{"formula": "MgTiIrGa", "sg": "F-43m, #216", "xc": "r2SCAN meta-GGA", "mean Mg on-site force constant [N/m]": 129, "mean Ti on-site force constant [N/m]": 201, "mean Ir on-site force constant [N/m]": 164, "mean Ga on-site force constant [N/m]": 135}
{"formula": "Sc3In3ZrSe8", "sg": "R-3m, #166", "xc": "r²SCAN+rVV10", "mean Sc on-site force constant [N/m]": 111, "mean In on-site force constant [N/m]": 23, "mean Zr on-site force constant [N/m]": 140, "mean Se on-site force constant [N/m]": 92}